Calculated properties

formula & space group & theory & ΔE$_{hull}$ [meV atom⁻¹] & total density of states (TDOS) at E$_{F}$ [per eV per atom] & bare Sommerfeld coefficient [mJ/(mol K²)] & density [g/cm3] & ΔH$_{f}$ (incl. SOC) [eV atom⁻¹] \\
\hline
cubic Bi$_{2}$Co$_{2}$O$_{7}$ & Fd$\bar{3}$m, No. 227 & r2SCAN+U & 154 & 0.14 & 3.6 & 8.73 & -0.967 \\